Simulation summary

[r2SCAN+D3] Rb4GeP4S12 in No. 15: unit cell volume = 2260 Å³, number of atoms in the cell = 84